| crystal | space group | system | theory | remark | result |
|---|---|---|---|---|---|
| ZrNbGe2Sb2 | P4mm | - | DFT (r2SCAN) | - | mean Bader charge (Zr) 1.44 e; mean Bader charge (Nb) 1.00 e; mean Bader charge (Ge) -0.54 e; mean Bader charge (Sb) -0.69 e |
| Li3NbO4 | P2/c | - | DFT (r2SCAN) | - | energy above hull 6 meV/atom; cohesive energy 5.44 eV/atom; density 3.97 g/cm³ |
| Mg2AgInSe4 (magnesium silver indium selenide) | I-42m | +1.5% biaxial strain in the (100) plane | DFT (r2SCAN) | - | lattice constant c 11.95 Å; density 4.452 g/cm³; mean distance to the nearest neighbour 2.598 Å; shortest distance from Ag to its first shell of neighbours 2.673 Å; longest distance from Ag to its first shell of neighbours 2.673 Å; strain normal to the (100) plane -2.148 % |
| Ca3Sn2PbTe6 (calcium tin lead telluride) | C2/m | +1% biaxial strain in the (001) plane, other dimensions held | DFT (PBEsol) | - | lowest optical phonon at the zone centre (negative if imaginary) 15.33 cm⁻¹ |
| CuCoPtS4 | Imma | - | HSE06 + spin-orbit coupling | - | undoped carriers of each sign (600 K) 1.7e+15 per cm³; undoped carriers of each sign (900 K) 1.6e+17 per cm³ |
| HoRu2Ge2 (holmium ruthenium germanide) | I4/mmm | - | DFT (r2SCAN) | - | interband ε2 (0.5 eV) 29; interband ε2 (0.75 eV) 35; interband ε2 (1 eV) 19; interband ε2 (1.25 eV) 13; interband ε2 (1.5 eV) 10; interband ε2 (2 eV) 16 |
| Tl2MnCr2Te6 | C2/m | - | r²SCAN+rVV10 | - | resistivity times mean free path along worst axis 72.2 ×10⁻¹⁶ Ω m²; spin polarisation of current 46 % |
| NiV4GeC2 | P-6m2 | - | DFT (r2SCAN) | metallic, and in good metals electrons carry most of the heat | bulk over shear modulus 2.10; longitudinal sound speed 7.26 km/s; transverse sound speed 3.92 km/s; mean sound speed 4.37 km/s; Debye temperature 581 K; minimum lattice thermal conductivity 1.7 W/(m K) |